| compound | space group | functional | result |
|---|---|---|---|
| SrLa8Co2 | C2/m | r2SCAN | 4d-projected local density of states at the Fermi level per eV per strontium atom 0.59; 5d-projected local density of states at the Fermi level per eV per lanthanum atom 0.81; 4f-projected local density of states at the Fermi level per eV per lanthanum atom 0.081; 3d-projected local density of states at the Fermi level per eV per cobalt atom 0.44 |
| Hf3Ag4 | No. 139 | r2SCAN | net spin moment 0.00 μB/atom |
| Tl2CuI2F2 | No. 2 | HSE06 | theoretical direct band gap 1.83 eV; theoretical SOC-corrected band gap 1.52 eV |
| NbRu2Pt | No. 123 | LDA | density of states N(E) averaged over approximately EF ± 0.2 eV 0.823 states/eV per atom; Fermi-surface average of vF 4.496 10⁵ m/s |